Li2MgBr4 (Cmmm), interstitial Mg; r2SCAN with HSE06 band edges (remark: further charges may be stable); trap depth Ec − Et (2+/+): 1.05 eV; trap level Et − Ev (+/0): 5.25 eV; trap depth Ec − Et (+/0): 0.56 eV
YSc2N3 (P-3m1), Mg on Y's site, in the growth that favours it most; r2SCAN with HSE06 band edges; defect formation energy E^f for a mid-gap Fermi level: 0.73 eV